formula & space group & functional & αa (300 K) [ppm/°C] & thermal expansion coefficient along the b axis at 300 K [ppm/°C] & c-axis CTE at 300 K [ppm/°C] & measured \\
\hline
Zn3WN4 & Pmn2_1 & DFT (r2SCAN) & 5.8 & 5.7 & 4.4 & - \\
ZrSiO4 & I41/amd & DFT (r2SCAN) & 2.2 & 2.2 & 4.2 & linear thermal expansion coefficient = 4 10⁻⁶/K (zircon, in the basal plane, 293 K), linear thermal expansion coefficient = 6.2 10⁻⁶/K (zircon, single crystal, along c) \\
Mn5B3 & I4/mcm & DFT (r2SCAN) & 9.3 & 9.3 & 11.6 & - \\
α-Ga4GeO8 & C2/m & DFT (r2SCAN) & 5.2 & 4.8 & 5.2 & - \\
HgBeSe2 & I-42d & DFT (r2SCAN) & 10.0 & 10.0 & 6.3 & - \\
monoclinic hafnium molybdate & C2/c & DFT (r2SCAN) & -3.4 & 16.1 & 9.7 & HfMo2O8 (trigonal, P-31c): linear thermal expansion coefficient = 90.1 10⁻⁶/K (along c, 298 to 473 K) \\